Calculated properties

Formula, Symmetry, Functional, Result
Se2Br, C2/m, DFT (LDA), unit cell volume (12 atoms) 311.5 Å³
Hf3Mn2Ag, P4/mmm, DFT (r2SCAN), unit cell volume 101.9 Å³; number of formula units Z 1
YLuInSc3Pd6, Imm2, PET-MAD-S 1.6 (machine-learned potential), unit cell volume 450.4 Å³; number of atoms in the cell 24
MoPt5, Cm, PET-OMat-S (machine-learned potential), unit cell volume (12 atoms) 187.0 Å³
Zr2VCN, C2, DFT (PBEsol), unit cell volume (20 atoms) 258.2 Å³
La4NiRu2, Fdd2, DFT (r2SCAN), unit cell volume (Z = 8) 1432 Å³
RbKAgRhH6, P3m1, DFT (r2SCAN), unit cell volume 157.1 Å³; number of formula units Z 1; volume per atom 15.71 Å³
SrIr2BeB, Fdd2, DFT (PBEsol), unit cell volume (Z = 8) 634.4 Å³; volume per atom 15.86 Å³
cubic AgTaO3, -, MACE-MPA-0 (machine-learned potential), unit cell volume 64.38 Å³; number of formula units Z 1
LiEuSn, P-6m2, DFT (r2SCAN), unit cell volume (Z = 3) 238.5 Å³
Na3WO4Cl, P4/nmm, DFT (PBEsol), unit cell volume (18 atoms) 300.1 Å³
AlSbO4, Cmmm, SOGGA11, unit cell volume (Z = 2) 126.0 Å³
CuSbSeTe, R-3m, rev-vdW-DF2, "unit cell volume (hexagonal axes, Z = 6) 619.8 Å³"
Hf2ZrAlN, Cmc2_1, DFT (r2SCAN), unit cell volume 338.4 Å³; number of formula units Z 4
KHSe, R3m, optPBE-vdW, "unit cell volume (hexagonal axes, Z = 3) 235.6 Å³"
MnP-type PdSi, Pnma, PET-OMat-S (machine-learned potential), unit cell volume (Z = 4) 120.5 Å³; volume per atom 15.06 Å³
LiRhCuSb, P4/nmm, DFT (PBEsol), unit cell volume (Z = 2) 115.1 Å³
Zr3CN2, Immm, PET-OMAD-S (machine-learned potential), unit cell volume (Z = 2) 145.2 Å³; volume per atom 12.10 Å³
Co2MoGa, Fm-3m, DFT (r2SCAN), unit cell volume 201.1 Å³; number of atoms in the cell 16
Ba4SiBr4, C2/m, PET-MAD-S 1.6 (machine-learned potential), unit cell volume 789.5 Å³; number of atoms in the cell 18
LuPd2Si2, I4/mmm, rSCAN, unit cell volume 165.4 Å³; number of formula units Z 2
PdCl2, C2/m, HSE06+D3, unit cell volume (Z = 2) 136.9 Å³; volume per atom 22.81 Å³
ZrRh5, P2/m, hybrid DFT (HSE06), unit cell volume (6 atoms) 87.26 Å³
ordered In0.5Ga0.5S, P-6m2, PBE+D3, unit cell volume 195.1 Å³; number of atoms in the cell 8